Simulation summary

NaYCl4 [P-1, no. 2] / r2SCAN+rVV10 / net moment 0.00 μB per formula unit